First-principles data

Q: What does r²SCAN+rVV10 give for C22H26Br2CuN2O4 [P-1]?
A: The energy above hull is 258 meV/atom, the cohesive energy is 4.68 eV/atom and the density is 1.85 g/cm³.

Task: estimate the r²SCAN+rVV10 result for Cs2PuI5Cl [I4mm].
Answer: energy above hull 20 meV/atom, cohesive energy 3.14 eV/atom, density 5.00 g/cm³ and formation energy with spin-orbit coupling -1.604 eV/atom

Q: What does r²SCAN+rVV10 give for Rb3La3PuS8 [R-3m]?
A: The energy above hull is 31 meV/atom, the cohesive energy is 4.99 eV/atom, the density is 4.10 g/cm³ and the formation energy with spin-orbit coupling is -2.099 eV/atom.

Q: What does r2SCAN meta-GGA give for Y4Cu6MnS10 [P-1]?
A: The energy above hull is 24 meV/atom, the cohesive energy is 4.80 eV/atom and the density is 4.93 g/cm³.